DFT results

[r2SCAN+SOC] cubic Sr₂CaMoO₆ (Fm3̄m, No. 225), positive charge carriers (holes): thermoelectric power at 300 K and a carrier density of 1e+18 cm⁻³ = 743 uV/K, thermoelectric power at 300 K and a carrier density of 1e+19 cm⁻³ = 545 uV/K, thermoelectric power at 300 K and a carrier density of 1e+20 cm⁻³ = 349 uV/K, thermoelectric power at 300 K and a carrier density of 1e+21 cm⁻³ = 166 uV/K
[DFT-r2SCAN] orthorhombic ordered MoAs₀.₅P₀.₅ (Imm2, No. 44): electric field gradient (EFG) V_zz at arsenic nuclei = -3.17 ×10²¹ V/m², EFG asymmetry (As) = 0.39, As quadrupolar coupling constant C_Q (absolute value) = 23.8 MHz, frequency of the uppermost As NQR line = 12.2 MHz, electric field gradient (EFG) V_zz at phosphorus nuclei = 0.95 ×10²¹ V/m², EFG asymmetry (P) = 0.69
[DFT-r2SCAN] tetragonal LaPdGa₃Ge (I4mm, No. 107): PDOS(E_F) of lanthanum 5d orbitals per eV per atom of La = 0.38, PDOS(E_F) of lanthanum 4f orbitals per eV per atom of La = 0.13, PDOS(E_F) of palladium 4d orbitals per eV per atom of Pd = 0.16, PDOS(E_F) of gallium 4s orbitals per eV per atom of Ga = 0.081, PDOS(E_F) of gallium 4p orbitals per eV per atom of Ga = 0.26, PDOS(E_F) of germanium 4s orbitals per eV per atom of Ge = 0.040
[DFT (LDA)] monoclinic NiC₂N₂S₂ (C2/m, No. 12), neutral N-site vacancy, 42-atom cell (remark: doubtful: the moment doesn't fit the electron count, so bands are partly filled on this k-mesh): total spin moment m_s of the cell = 9.912 μ_B, maximum site-projected spin moment = 1.227 μ_B
[DFT-r2SCAN] YC (C2/m), neutral H interstitial, 24-atom cell: electronic DOS in a window of about ±0.4 eV centered on the Fermi energy = 0.452 states/eV per atom
[DFT-r2SCAN] monoclinic strontium orthosilicate (Sr₂SiO₄) (P2₁/m, No. 11): electric field gradient (EFG) V_zz at silicon nuclei = -2.48 ×10²¹ V/m², EFG asymmetry (Si) = 0.76
[r2SCAN+SOC] trigonal Sr₂AuIn₆ (P3̄, No. 147), neutral In-site vacancy, 27-atom cell, from the pure elements (remark: doubtful: it includes the strain energy of another functional's geometry): defect formation enthalpy ΔH_f = 0.85 eV
[r2SCAN with HSE06 band edges] orthorhombic Y₃O₄Br (Cmcm, No. 63): Fermi-level limit for hole doping measured upward from the top of the valence band = 0.65 eV, n-type pinning energy below the conduction band minimum = -0.19 eV